1. copper germanium selenide (Cc), +0.5% uniaxial strain parallel to [100]: GGA-PBEsol d$_{max}$ from Se to its first coordination shell 2.506 Å, mean transverse strain ε$_{trans}$ -0.151 %